## YB12 (space group Fm-3m)
r2SCAN, Reuss's bound at 300 K results
Reuss bulk modulus at 300 K by r2SCAN: 214.6 GPa